First-principles data

Compound & Space group & Theory & Remark & Result \\
\hline
cubic RuGaGe & F$\bar{4}$3m & HISS & - & volume of the unit cell (Z = 4) 195.6 Å³; volume per atom 16.30 Å³ \\
CaLaO2 & I41/amd & r2SCAN & - & conventional cell volume 250.4 Å³; number of atoms in the cell 16 \\
hexagonal TiMo$_2$Ru$_3$ & P$\bar{6}$m2 & SevenNet-0 (machine-learned potential) & - & unit cell volume 90.24 Å³; number of formula units Z 1 \\
LiInGeF6 & P312 & PET-MAD-S 1.6 (machine-learned potential) & - & conventional cell volume (Z = 1) 136.5 Å³; volume per atom 15.17 Å³ \\
monoclinic MgPb$_7$Se$_4$S$_4$ & Cm & PET-OMAD-S (machine-learned potential) & - & unit cell volume 835.6 Å³; number of atoms in the cell 32 \\
rhombohedral PtTi$_3$S$_8$ & R$\bar{3}$m & r2SCAN+rVV10 & - & unit cell volume (hexagonal axes) 712.1 Å³; number of atoms in the cell 36 \\
La5Ge3 & P63/mcm & LAK & - & volume of the unit cell (Z = 2) 514.9 Å³ \\
hcp Zr & - & HSE06 & - & unit cell volume (2 atoms) 46.98 Å³ \\
MgSnP & P4/nmm & MACE-MPA-0 (machine-learned potential) & - & unit cell volume 137.1 Å³; number of formula units Z 2 \\
monoclinic Co$_7$Ga$_3$ & C2/m & r2SCAN & - & unit cell volume (Z = 2) 231.0 Å³ \\
rhombohedral Al$_5$AgSeS$_7$ & R3m & PBEsol & - & unit cell volume (hexagonal axes) 782.8 Å³; number of atoms in the cell 42 \\
tetragonal HfSiSe & P4/nmm & r2SCAN+D4 & - & conventional cell volume 109.0 Å³; number of formula units Z 2 \\
Sr2CaLaTe4 & P2/m & HSE06 & - & unit cell volume (8 atoms) 279.8 Å³; volume per atom 34.98 Å³ \\
L12 TiPt$_3$ & - & r2SCAN & - & volume of the conventional unit cell 60.28 Å³; number of formula units Z 1 \\
monoclinic Li$_3$GaAl$_2$O$_6$ & C2/m & r2SCAN & - & conventional cell volume (24 atoms) 198.5 Å³ \\
hemimorphite (Zn$_4$Si$_2$O$_7$(OH)$_2$·H$_2$O) & - & vdW-DF-cx & - & volume of the conventional unit cell 462.8 Å³; number of atoms in the cell 40; volume per atom 11.57 Å³ \\
rhombohedral Hg$_2$Zn$_3$S$_2$Te$_3$ & R3m & PBE0+SOC & - & conventional cell volume (hexagonal axes) 823.7 Å³; number of formula units Z 3; volume per atom 27.46 Å³ \\
tetragonal Sr$_5$Cu$_2$Zn & I4/mcm & r2SCAN & - & volume of the unit cell (32 atoms) 1087 Å³ \\
orthorhombic AlGeBO$_5$ & Pnnm & r2SCAN+U & - & volume of the unit cell (Z = 4) 311.0 Å³ \\
cubic Cs$_3$Sb & Fm$\bar{3}$m & r2SCAN & - & volume of the unit cell 783.7 Å³; number of formula units Z 4 \\
orthorhombic C$_4$H$_6$N$_2$S$_2$Pb & Pmmn & SevenNet-0+D3(BJ) (machine-learned potential) & - & conventional cell volume 418.1 Å³; number of formula units Z 2 \\
tetragonal SrWS$_4$ & I4$_1$/a & HSE06 & - & cell volume (Z = 4) 639.0 Å³ \\
tetragonal LaPt$_2$Al$_2$ & P4/nmm & PBEsol & - & conventional cell volume (Z = 2) 190.9 Å³; volume per atom 19.09 Å³ \\
monoclinic Sc$_2$Au$_6$In & C2/m & PBEsol & - & conventional cell volume 325.5 Å³; number of atoms in the cell 18; volume per atom 18.08 Å³ \\
orthorhombic LaCuSi$_3$ & Fmm2 & HSE03 & - & unit cell volume (Z = 4) 356.6 Å³ \\
orthorhombic WMoCo$_2$Al$_4$ & Pmm2 & PBE & not the ground state & cell volume 111.5 Å³; number of formula units Z 1 \\
orthorhombic AsNbO$_4$ & Pmn2$_1$ & MACE-MPA-0+D3(BJ) (machine-learned potential) & - & cell volume 181.3 Å³; number of atoms in the cell 12; volume per atom 15.11 Å³ \\
K₂TiGeS₅ & Cmc2₁ & r2SCAN+rVV10 & - & cell volume 869.8 Å³; number of atoms in the cell 36; volume per atom 24.16 Å³ \\
tetragonal InAgZr$_2$O$_6$ & I$\bar{4}$2m & PBE & - & cell volume 264.7 Å³; number of formula units Z 2; volume per atom 13.23 Å³ \\
Ra & Fm-3m & r2SCAN & - & conventional cell volume 297.7 Å³; number of atoms in the cell 4 \\
V2CH & P3m1 & r2SCAN & - & unit-cell volume 35.00 Å³; number of formula units Z 1; volume per atom 8.750 Å³ \\
hexagonal CoGe & P6$_3$/mmc & PBEsol & - & unit-cell volume (4 atoms) 52.80 Å³; volume per atom 13.20 Å³ \\